Formula; Symmetry; Method; Result
TiRu₃; #139; r2SCAN; volume of the unit cell (8 atoms) 112.3 Å³
Hf8C5; R-3m; SevenNet-l3i5 (machine-learned potential); "unit cell volume (hexagonal axes) 605.4 Å³; number of atoms in the cell 39; volume per atom 15.52 Å³"
SmRu₃Si₂; #191; PBEsol; unit cell volume (6 atoms) 96.00 Å³
BaAlGeH; P3m1; PET-MAD-S 1.6 (machine-learned potential); conventional cell volume (Z = 1) 86.11 Å³
zirconium orthosilicate; #65; MACE-MPA-0 (machine-learned potential); "unit-cell volume (Z = 2) 126.6 Å³; volume per atom 10.55 Å³"
Sr₂ScSbO₆; #12; SevenNet-l3i5 (machine-learned potential); "conventional cell volume 269.0 Å³; number of atoms in the cell 20"
BaU2O7; I41/amd; r2SCAN; unit cell volume (40 atoms) 614.8 Å³
Sr₂Mg₃Hg; #166; r2SCAN; unit-cell volume (hexagonal axes, 18 atoms) 529.0 Å³
MgAlLuO₄; #107; PBE; "unit-cell volume 156.4 Å³; number of formula units Z 2"
Ag₄Cu; #129; r2SCAN; "unit cell volume 161.5 Å³; number of atoms in the cell 10"
SnSe₃; #1; r²SCAN+rVV10; cell volume V (72 atoms) 1907 Å³
BaAuSn₂Ge; #107; HISS; cell volume (Z = 2) 260.5 Å³
BaCaRuO₄; #107; SevenNet-l3i5 (machine-learned potential); volume of the unit cell (Z = 2) 202.9 Å³
WC-type molybdenum phosphide; -; r2SCAN; cell volume (2 atoms) 28.94 Å³
cadmium diarsenide; #98; MS2; "volume of the unit cell (12 atoms) 299.1 Å³; volume per atom 24.93 Å³"
lanthanum niobate; #4; PBEsol; conventional cell volume (12 atoms) 154.6 Å³
scheelite strontium tungstate; -; PBEsol; "unit cell volume 345.8 Å³; number of atoms in the cell 24"
LaOs2Si2; I4/mmm; r2SCAN; "volume of the conventional unit cell 179.6 Å³; number of atoms in the cell 10"
Sc₃Rh₄Cu; #166; PET-OMat-S (machine-learned potential); "cell volume V (hexagonal axes, 24 atoms) 379.4 Å³; volume per atom 15.81 Å³"
Li₂NbVS₄; #187; r2SCAN; "unit cell volume 122.2 Å³; number of atoms in the cell 8"
SnSi3; P-4m2; GFN1-xTB (tight binding); unit-cell volume (4 atoms) 96.44 Å³
PdNiGe2; Pmc21; PBEsol; "unit cell volume 115.6 Å³; number of atoms in the cell 8"
CuScO2; P-6m2; PBEsol; unit cell volume (Z = 1) 48.15 Å³
calcium-ferrite-type CaGa₂O₄; #62; r2SCAN; "volume of the unit cell 287.3 Å³; number of formula units Z 4"